First-principles data

Q: What does r2SCAN give for rhombohedral NiGa32As32 (R3m)?
A: The cell volume (hexagonal axes) is 4389 Å³ and the number of formula units Z is 3.

Q: What does AM05 give for rhombohedral Ga3AlO6 (R3)?
A: The cell volume (hexagonal axes) is 286.3 Å³ and the number of formula units Z is 3.

Task: estimate the optPBE-vdW result for tetragonal Mg2SnTe4 (I-42m).
Answer: cell volume (Z = 2) 519.2 Å³ and volume per atom 37.09 Å³

Q: What does r2SCAN give for Ba3In2(PO4)4 (P21/c)?
A: The cell volume is 708.0 Å³ and the number of formula units Z is 2.

Q: What does LDA give for orthorhombic Ta4Si3Ge (Cmmm)?
A: The cell volume (16 atoms) is 247.0 Å³ and the volume per atom is 15.44 Å³.

Task: estimate the HSE06 result for tetragonal SrIrRhB2 (I-4m2).
Answer: cell volume (Z = 2) 161.2 Å³

Task: estimate the WC result for B2 VMn.
Answer: cell volume (Z = 1) 23.03 Å³

Q: What does WC give for monoclinic Ba3SrGe2Se8 (Pm)?
A: The cell volume is 417.2 Å³ and the number of atoms in the cell is 14.